{"compound": "Y4AgAl3", "space_group": "P4/mmm, #123", "method": "r²SCAN", "bulk modulus [GPa]": 67}
{"compound": "BiScS2", "space_group": "C2/c, #15", "method": "r2SCAN+rVV10", "bulk modulus [GPa]": 68}
{"compound": "Sr2NiPd4Sn3", "space_group": "P-4m2, #115", "method": "r²SCAN", "bulk modulus [GPa]": 81}
{"compound": "MnIn2Se2S2", "space_group": "C2, #5", "method": "r2SCAN+rVV10", "bulk modulus [GPa]": 35}
{"compound": "Pt3Al", "space_group": "P4/mbm", "method": "r²SCAN", "bulk modulus [GPa]": 242}
{"compound": "SrZnCdF6", "space_group": "P312, #149", "method": "SevenNet-0 (machine-learned potential)", "bulk modulus [GPa]": 65}
{"compound": "TaWMo2", "space_group": "Immm", "method": "PET-OMAD-S (machine-learned potential)", "bulk modulus [GPa]": 249}
{"compound": "CsRbNiC2", "space_group": "P-6m2, #187", "method": "MACE-MPA-0 (machine-learned potential)", "bulk modulus [GPa]": 28}
{"compound": "BaSrCe2O6", "space_group": "Pmc21, #26", "method": "r²SCAN", "bulk modulus [GPa]": 120}
{"compound": "Ce2NiRu3Si4", "space_group": "P-4m2", "method": "r²SCAN", "bulk modulus [GPa]": 134}
{"compound": "NiRhSe6", "space_group": "P-1, #2", "method": "r²SCAN", "bulk modulus [GPa]": 36}
{"compound": "Fr4K2IBr5", "space_group": "Cm", "method": "GGA-PBEsol", "bulk modulus [GPa]": 12}
{"compound": "Hf2S", "space_group": "P63/mmc, #194", "method": "r²SCAN", "bulk modulus [GPa]": 140}
{"compound": "MoZn7Ge8As12P4", "space_group": "P1, #1", "method": "r²SCAN", "bulk modulus [GPa]": 73}
{"compound": "K2PbO3", "space_group": "Cmc21, #36", "method": "r²SCAN", "bulk modulus [GPa]": 45}
{"compound": "Zr3Cu4Ga4", "space_group": "Immm, #71", "method": "r²SCAN", "bulk modulus [GPa]": 135}